DFT results

HSE predicts that Sr2TbPaS6 (space group P21/c) (remark: 4f levels left out) has a calculated smallest direct gap of 3.20 eV, a calculated fundamental gap including spin–orbit effects of 2.96 eV and a calculated Eg^dir (with SOC) of 2.96 eV.
r²SCAN predicts that Ag₃NpF₈ (space group I4/mmm) has a total magnetic moment per atom of 0.2 Bohr magnetons per atom.
r²SCAN predicts that Y₄FeGa₆Ge₆ (space group Im3̄m) has a principal EFG component Vzz at the Y site of 3.19 ×10²¹ V/m², an electric field gradient asymmetry η at the yttrium nucleus of 0.00, a principal EFG component Vzz at the Fe site of 0.00 ×10²¹ V/m², a principal EFG component Vzz at the Ga site of 5.90 ×10²¹ V/m², an electric field gradient asymmetry η at the gallium nucleus of 0.00 and a magnitude of CQ(Ga) of 24.4 MHz.
HSE gives PbFeIO₆ (space group P312) a calculated smallest direct gap of 2.86 eV and a calculated fundamental gap including spin–orbit effects of 2.67 eV.